First-principles data

La-Ru-Ir compound La2RuIr (I4/mmm, no. 139); r2SCAN+rVV10; unit cell volume (Z = 2): 178.2 Å³
La-Ag-Mg compound LaAg2Mg (Fm-3m, no. 225); PET-MAD-S 1.6 (machine-learned potential); unit cell volume (Z = 4): 377.0 Å³; volume per atom: 23.56 Å³
Ti2RhGa8 (P4/mmm); r2SCAN; unit cell volume (11 atoms): 173.1 Å³; volume per atom: 15.74 Å³
gallium nitride GaN; PBE+D3(BJ); unit cell volume: 47.78 Å³; number of formula units Z: 2
KCN (Imm2, no. 44); r2SCAN; unit cell volume: 136.0 Å³; number of formula units Z: 2; volume per atom: 22.66 Å³
barium titanium arsenide BaTiAs2 (C2/c, no. 15); r2SCAN; unit cell volume (Z = 4): 475.7 Å³
manganese iron telluride MnFeTe2 (P-3m1, no. 164); PBEsol; unit cell volume: 74.77 Å³; number of atoms in the cell: 4
La2S2Te (Immm, no. 71); LDA; unit cell volume: 340.4 Å³; number of atoms in the cell: 10; volume per atom: 34.04 Å³
Y3P2Se (Immm); r2SCAN; unit cell volume: 278.4 Å³; number of formula units Z: 2
Pt-Pd-Cu compound Pt5PdCu6 (P2/m, no. 10); MACE-MPA-0 (machine-learned potential); unit cell volume (12 atoms): 166.1 Å³
titanium molybdenum nitride Ti2MoN4 (Pnma, no. 62); r2SCAN; unit cell volume (28 atoms): 294.6 Å³
titanium nitride TiN (P6_3/mmc, no. 194); PBE; unit cell volume: 79.41 Å³; number of atoms in the cell: 8
Au-In-Ga-Pb compound Au2InGa2Pb (R3m, no. 160); r2SCAN+rVV10; unit cell volume (hexagonal axes, Z = 3): 401.4 Å³; volume per atom: 22.30 Å³
barium scandium titanium oxide Ba3ScTi2O9 (P-3m1, no. 164); LDA (remark: doubtful); unit cell volume: 191.8 Å³; number of atoms in the cell: 15
lithium aluminum germanide LiAlGe (F-43m, no. 216); LDA; unit cell volume: 206.7 Å³; number of formula units Z: 4; volume per atom: 17.22 Å³
NaHSe (Pmc2_1, no. 26); r2SCAN; unit cell volume (Z = 2): 117.5 Å³
lithium barium zirconium selenide Li2Ba2ZrSe5 (C2/m, no. 12); BEEF-vdW; unit cell volume (20 atoms): 541.9 Å³
Zr-Ta compound Zr2Ta (P3m1, no. 156); PBEsol; unit cell volume (12 atoms): 244.0 Å³; volume per atom: 20.33 Å³
TaMoS3Te (P3m1, no. 156); r2SCAN+rVV10; unit cell volume: 123.6 Å³; number of formula units Z: 1
HfSi2Ge3 (I-4m2, no. 119); MACE-MPA-0 (machine-learned potential) (remark: doubtful: it relaxed to a cell whose proportions differ from the given one's by over 8%); unit cell volume: 283.8 Å³; number of formula units Z: 2
copper gallium aluminum fluoride Cu6GaAlF12 (R-3m, no. 166); PBEsol; unit cell volume (hexagonal axes): 828.4 Å³; number of atoms in the cell: 60
CaMg8Hg3Zn4S16 (I-4m2); r2SCANh; unit cell volume: 1458 Å³; number of atoms in the cell: 64
vanadium tin germanide V3SnGe5 (C2, no. 5); HSE06; unit cell volume: 270.7 Å³; number of atoms in the cell: 18
Ag-Au-Al compound Ag3Au5Al6 (Amm2, no. 38); SevenNet-l3i5 (machine-learned potential); unit cell volume: 480.4 Å³; number of atoms in the cell: 28
MgSn2O5 (Cmcm); SevenNet-l3i5 (machine-learned potential); unit cell volume (Z = 4): 433.1 Å³; volume per atom: 13.53 Å³
barium plutonium oxide BaPuO2 (R-3m, no. 166); r2SCAN+U; unit cell volume (hexagonal axes, 12 atoms): 216.4 Å³; volume per atom: 18.03 Å³
tantalum germanide TaGe (F-43m, no. 216); PET-OMat-S (machine-learned potential); unit cell volume (8 atoms): 199.5 Å³; volume per atom: 24.94 Å³
V-Fe-Al compound VFe2Al (Fm-3m, no. 225); PBEsol; unit cell volume: 179.4 Å³; number of atoms in the cell: 16
sodium silver titanium fluoride NaAgTiF6 (P312, no. 149); LDA; unit cell volume: 121.6 Å³; number of formula units Z: 1
BaRh2Sn (Pmmn); r2SCAN; unit cell volume (Z = 2): 197.5 Å³
K3TeF (Pm-3m, no. 221); PBEsol; unit cell volume (Z = 1): 142.4 Å³
Pb4TeS3 (Pm-3m, no. 221); PBEsol; unit cell volume (8 atoms): 223.5 Å³